ThAm$_{2}$O$_{6}$ (P$\bar{3}$m1, No. 164)
functional: DFT (r2SCAN)
mean Bader basin volume (Th): 16.8 Å³
mean Bader basin volume (Am): 15.3 Å³
mean Bader basin volume (O): 12.5 Å³

La$_{3}$Ni$_{2}$Ru$_{4}$ (P$\bar{1}$, No. 2)
functional: DFT (r2SCAN)
mean Bader basin volume (La): 19.4 Å³
mean Bader basin volume (Ni): 14.7 Å³
mean Bader basin volume (Ru): 18.6 Å³

La$_{4}$Rh$_{3}$Ga$_{16}$ (P4/mmm, No. 123)
functional: DFT (r2SCAN)
mean Bader basin volume (La): 21.3 Å³
mean Bader basin volume (Rh): 20.7 Å³
mean Bader basin volume (Ga): 18.8 Å³

ScTaRu (I4/mmm, No. 139)
functional: DFT (r2SCAN)
mean Bader basin volume (Sc): 18.2 Å³
mean Bader basin volume (Ta): 15.3 Å³
mean Bader basin volume (Ru): 24.2 Å³

Sr$_{2}$RhIr$_{3}$As$_{4}$ (P$\bar{4}$m2, No. 115)
functional: DFT (r2SCAN)
mean Bader basin volume (Sr): 16.9 Å³
mean Bader basin volume (Rh): 19.0 Å³
mean Bader basin volume (Ir): 21.7 Å³
mean Bader basin volume (As): 17.5 Å³

Cm3SiS6Cl (P21)
functional: DFT (r2SCAN)
mean Bader basin volume (Cm): 19.3 Å³
mean Bader basin volume (Si): 5.4 Å³
mean Bader basin volume (S): 26.6 Å³
mean Bader basin volume (Cl): 25.5 Å³

Ti2Ir3Zn (P4/mmm)
functional: DFT (r2SCAN)
mean Bader basin volume (Ti): 8.6 Å³
mean Bader basin volume (Ir): 19.8 Å³
mean Bader basin volume (Zn): 10.3 Å³

Cs$_{2}$Pa$_{3}$IrO$_{12}$ (C2/m, No. 12)
functional: DFT (r2SCAN)
mean Bader basin volume (Cs): 41.9 Å³
mean Bader basin volume (Pa): 16.0 Å³
mean Bader basin volume (Ir): 10.0 Å³
mean Bader basin volume (O): 17.0 Å³

ZrCu$_{2}$Al$_{5}$ (I4/mmm, No. 139)
functional: DFT (r2SCAN)
mean Bader basin volume (Zr): 16.6 Å³
mean Bader basin volume (Cu): 19.0 Å³
mean Bader basin volume (Al): 13.1 Å³

AuNbF$_{10}$ (P$\bar{1}$, No. 2)
functional: r2SCAN+rVV10
mean Bader basin volume (Au): 11.3 Å³
mean Bader basin volume (Nb): 9.0 Å³
mean Bader basin volume (F): 14.5 Å³

Ba$_{2}$PtIn$_{7}$ (P$\bar{4}$m2, No. 115)
functional: DFT (r2SCAN)
mean Bader basin volume (Ba): 29.2 Å³
mean Bader basin volume (Pt): 30.4 Å³
mean Bader basin volume (In): 28.2 Å³

Ba3CuGa3 (C2/m)
functional: DFT (r2SCAN)
mean Bader basin volume (Ba): 32.1 Å³
mean Bader basin volume (Cu): 22.1 Å³
mean Bader basin volume (Ga): 33.0 Å³

TaVI6 (P-31m)
functional: r2SCAN+U+rVV10
mean Bader basin volume (Ta): 15.1 Å³
mean Bader basin volume (V): 12.4 Å³
mean Bader basin volume (I): 43.5 Å³

Zr$_{3}$Ta$_{2}$C$_{5}$ (R$\bar{3}$m, No. 166)
functional: DFT (r2SCAN)
mean Bader basin volume (Zr): 11.2 Å³
mean Bader basin volume (Ta): 11.2 Å³
mean Bader basin volume (C): 13.2 Å³

C$_{15}$H$_{10}$N$_{2}$OS (P$\bar{1}$, No. 2)
functional: r2SCAN+rVV10
mean Bader basin volume (C): 10.3 Å³
mean Bader basin volume (H): 6.3 Å³
mean Bader basin volume (O): 13.5 Å³
mean Bader basin volume (N): 24.0 Å³
mean Bader basin volume (S): 25.9 Å³

Cd$_{2}$GeS$_{4}$ (I$\bar{4}$2m, No. 121)
functional: r2SCAN+rVV10
mean Bader basin volume (Cd): 20.1 Å³
mean Bader basin volume (Ge): 12.9 Å³
mean Bader basin volume (S): 30.0 Å³